[r2SCAN+D4] Bi2Sb2S3Te3 (P2/m), two-dimensional structure, 2 layers: surface ionization energy = 5.17 eV
[r2SCAN+rVV10] F-43m SiC(110) on P21/m PbTi3O7(100): work of separation = 0.91 J/m², shortest distance across = 1.72 Å, interface dipole = 1.69 eV
[r2SCAN] ZnAu6Cu2 (C2/m): resistivity times mean free path along worst axis = 13.9 ×10⁻¹⁶ Ω m²
[GW (G0W0 from r2SCAN)] La4Ca3O9 (R3): quasiparticle weight at valence top = 0.76, quasiparticle weight at conduction bottom = 0.82